Computed values

According to LDA+SOC, rock-salt BaSe (space group Fm-3m) has a volume of the conventional unit cell (Z = 4) of 273.0 Å³.
According to AM05, YAlOSe$_{2}$ (space group P4/nmm) has a unit-cell volume of 188.4 Å³ and a number of formula units Z of 2.
At the GGA-PBE level, PtNiGe$_{2}$ (space group Pmc2$_{1}$) shows a cell volume (8 atoms) of 124.0 Å³ and a volume per atom of 15.50 Å³.
At the PET-OMat-S (machine-learned potential) level, RuPt$_{2}$Al$_{4}$ (space group C2/m) shows a unit cell volume (14 atoms) of 215.6 Å³ and a volume per atom of 15.40 Å³.
At the LDA level, L10 FePt (space group P4/mmm) shows a volume of the unit cell (Z = 1) of 25.82 Å³ and a volume per atom of 12.91 Å³.
At the GGA-PBEsol level, MgGa (space group Cmcm) shows a volume of the unit cell (8 atoms) of 151.1 Å³ and a volume per atom of 18.89 Å³.
At the GGA-PBEsol level, NiPtTe10 (space group C2/m) shows a volume of the conventional unit cell of 661.9 Å³, a number of atoms in the cell of 24 and a volume per atom of 27.58 Å³.
According to r²SCAN, ThPdGa$_{2}$ (space group Cmcm) has a unit cell volume of 313.9 Å³ and a number of atoms in the cell of 16.
According to r²SCAN, Ag$_{2}$ZnBr$_{4}$ (space group I$\bar{4}$) has a volume of the conventional unit cell of 412.1 Å³, a number of formula units Z of 2 and a volume per atom of 29.43 Å³.
According to GGA-PBE, Cd$_{3}$HgSe$_{2}$S$_{2}$ (space group Pm) has a conventional cell volume (8 atoms) of 223.8 Å³ and a volume per atom of 27.98 Å³.
At the rev-vdW-DF2 level, MoPdTe$_{4}$ (space group Cm) shows a cell volume (Z = 2) of 300.2 Å³.
At the PBE+D3(BJ) level, LiOH (lithium hydroxide) (space group R3m) shows a volume of the unit cell (hexagonal axes) of 67.22 Å³ and a number of atoms in the cell of 9.
According to r²SCAN+rVV10, LiBaVO$_{4}$ (space group Cc) has a unit cell volume (Z = 4) of 420.6 Å³.
At the GGA-PBEsol level, Co3Ge (space group Pm-3m) shows a unit cell volume of 42.95 Å³, a number of formula units Z of 1 and a volume per atom of 10.74 Å³.
At the r²SCAN level, Pd$_{4}$Ag$_{2}$ZnHg (space group P4/mmm) shows a unit cell volume of 127.7 Å³, a number of formula units Z of 1 and a volume per atom of 15.96 Å³.
According to GGA-PBE, KNiFeF$_{6}$ (space group P4$_{2}$/mmc) has a volume of the unit cell of 253.4 Å³, a number of atoms in the cell of 18 and a volume per atom of 14.08 Å³.